| compound | space group | functional | remark | calculated minimum direct band gap [eV] | calculated energy gap including spin-orbit interaction [eV] |
|---|---|---|---|---|---|
| monoclinic NdCuTe₂ | No. 14 | HSE06 hybrid DFT | 4f levels left out | 1.13 | 0.91 |